DFT results

Task: estimate the r²SCAN result for MgO2 (No. 205).
Answer: smallest oxygen–oxygen separation d_min 1.49 Å and NN Mg–O separation 2.08 Å

Task: estimate the r²SCAN result for the (010) surface of In4GaP4Sb (Imm2) (8.4 Å film).
Answer: calculated bandgap 0.81 eV

Task: estimate the r²SCAN result for a (0 2 1)-oriented ScTa4B6 surface (No. 65) (terminated by a half layer of Sc, with Ta beneath).
Answer: directionally averaged tensile surface stress 3.8 N/m

Task: estimate the HSE result for wolframite-type ScTaO4 (No. 13) (under uniaxial strain of -1.2% in the [010] direction).
Answer: volume 11.6 Å³/atom

Task: estimate the GGA-PBEsol result for rutile HfO2 (P42/mnm) (+2% biaxial strain in the (001) plane).
Answer: lowest Γ-point phonon frequency excluding acoustic modes (imaginary reported as negative) 97.25 1/cm, orientation-averaged phonon thermal conductivity at 300 K 21.86 W/m·K, κL (⊥ c, 300 K) 17.33 W/m·K, c-axis κ_lat at 300 K 30.91 W/m·K and average lattice thermal conductivity of the isotopically pure crystal at 300 K 21.98 W/m·K
When unstrained HfO2 (monoclinic, P21/c) is measured, the thermal conductivity is 1.67 W/(m K) (311 K) and the thermal conductivity is 1.14 W/(m K). When unstrained HfO2 (phase not stated) is measured, the thermal conductivity is 1.14 W/(m K) (298 to 698 K).

Q: What does r2SCAN+rVV10 give for Cs(110) (Im-3m) on an Ag(110) (Fm-3m) substrate, lattice match 3?
A: The work of separation per unit area is 0.829 J m-2, the shortest interatomic distance across the interface is 3.28 Å and the V_CPD is -2.09 eV.

Task: estimate the r²SCAN result for V3SbO9 (Cc).
Answer: antimony electric field gradient (Vzz) -28.0 ×10²¹ V/m², (Vxx − Vyy)/Vzz at the Sb site 0.16, Sb quadrupolar coupling magnitude 367 MHz and highest-frequency Sb NQR line 110 MHz

Q: What does r²SCAN give for the (11-20) surface of SrHgZn4 (P-6m2)?
A: The surface formation energy is 0.77 J m-2.

Q: What does r²SCAN give for V5MoRu2 (No. 139)?
A: The G-modulus is 108 GPa, the modulus of elasticity is 284 GPa, the Poisson's ratio ν is 0.31, the mass density is 8.52 g/cc, the incompressibility K is 250 GPa and the universal anisotropy is 0.46.

Task: estimate the HSE06+BSE result for α-quartz SiO2 (No. 154) (external pressure of 4.5 GPa).
Answer: lowest direct exciton binding energy 1.046 eV and n_BSE(589 nm) 1.639
In experiments on SiO2 (quartz, P3121) at ambient pressure, the refractive index is 1.544 (at 589 nm, birefringent). In experiments on SiO2 (α-quartz, P3121) at ambient pressure, the exciton binding energy is 0.6 eV (single crystal, approximate, absorption edge minus first exciton peak).

Q: What does r2SCAN+rVV10 give for Cs2PbCl6(100) (Fm-3m) on a BiVO4(010) (Pbcn) substrate?
A: The work of separation per unit area is 0.224 J m-2, the shortest interatomic distance across the interface is 3.05 Å and the potential step due to the interface dipole is -0.821 eV.

Q: What does GGA-PBEsol give for WZ InP ((11-20) in-plane biaxial strain of -1.6%)?
A: The lowest Γ-point phonon frequency excluding acoustic modes (imaginary reported as negative) is 46.60 1/cm.

Q: What does AMSET without the carriers' screening of phonons (r2SCAN's bands fitted to HSE06's, with spin-orbit coupling) give for RbCuO2 (Cmcm)?
A: The electron mobility at 900 K (AMSET) is 1 cm2/V·s, the AMSET power factor at 900 K and optimal electron doping is 4.9 μW/(cm K²), the S (AMSET, ne = 10¹⁹ cm⁻³, T = 900 K) is -636 μV/K, the maximum n-type thermoelectric figure of merit at 900 K for an assumed κL is 0.40, the μe (AMSET, 900 K, second-best axis) is 0.0 cm2/V·s and the Fröhlich scattering rate for electrons in the pristine material at 900 K is 1365.8 per ps.

Q: What does r²SCAN give for V-phase Sc2AlSi2?
A: The elastic stiffness coefficient c33 is 178.2 GPa, the elastic stiffness coefficient c44 is 102.2 GPa, the Poisson's ratio (Voigt–Reuss–Hill average) is 0.203, the longitudinal sound velocity vl (polycrystalline) is 8.034 km/s, the S-wave velocity of the polycrystalline material is 4.903 km/s and the elastic Debye temperature θD is 622.5 K.

Q: What does r2SCAN shifted to the HSE06 gap give for SrMg3SnN4 (No. 88)?
A: The calculated E_onset − Eg is 0.03 eV, the photon energy at which the direct absorption coefficient reaches 10 μm⁻¹ is 3.47 eV, the α_dir(589 nm) is 0.00 per μm and the ideal solar conversion efficiency of a 0.5 micron thick PV cell without phonon-assisted absorption is 10.4 %.

Task: estimate the r2SCAN+rVV10 result for Na8OI3Br3 (No. 166).
Answer: mean Bader atomic volume of sodium 9.9 Å3, mean Bader atomic volume of oxygen 24.8 Å3, mean Bader atomic volume of iodine 54.3 Å3 and mean Bader atomic volume of bromine 45.2 Å3

Q: What does r2SCAN+U give for NaLiMn2F6 (No. 146)?
A: The formation energy is -2.99 eV/atom.

Q: What does HSE give for BaSrPb2O6 (No. 31)?
A: The calculated smallest direct gap is 1.04 eV.

Q: What does r2SCAN+D3(BJ) give for a nanosheet of Ta2CSb2 (No. 166) (1L nanosheet) (remark: doubtful)?
A: The cleaving energy is 0.47 J m-2.

Task: estimate the r²SCAN result for a (1 0 0)-oriented Nb4CrSi3 surface (No. 140) (Nb-terminated, with Si beneath).
Answer: surface formation energy 2.61 J m-2

Task: estimate the r²SCAN result for Zr2Cu5Zn12 (No. 166).
Answer: C11 212 GPa, C12 90.9 GPa, C13 69.7 GPa, C33 222 GPa, C44 57.5 GPa and C14 -2.7 GPa

Task: estimate the r²SCAN result for Th2N2Se (No. 164).
Answer: phononic thermal conductivity κph parallel to the crystallographic a axis at 300 K from the BTE at the r2SCAN level 19.07 W/m·K, r2SCAN lattice thermal conductivity κL in the b direction at 300 K from the phonon Boltzmann equation 19.07 W/m·K, c-axis κ_lat at 300 K from first-principles Boltzmann transport (r²SCAN) 7.94 W/m·K, phonon MFP at 50% of cumulative κL at 300 K from the Boltzmann transport equation with r2SCAN 59.6 nm, direction-averaged phonon thermal conductivity of the isotopically pure crystal at 300 K from the Boltzmann transport equation with r2SCAN 15.67 W/m·K and 4ph scattering rate Γ_4ph normalised by the total rate for heat-carrying modes at 300 K (BTE with r2SCAN force constants) 6.0 %

Q: What does GGA-PBEsol give for TiMnCo2 (No. 123)?
A: The ρ(300 K) is 15.0 μΩ cm.

Q: What does r2SCAN+rVV10 give for Ba2Bi2O2S3 (No. 12) (temperature: 300 K)?
A: The median mean free path (MFP) of heat-conducting phonons is 11 nm, the median group velocity vg of the heat carriers is 1.7 km/s and the median relaxation time of heat-carrying phonons is 6.6 ps.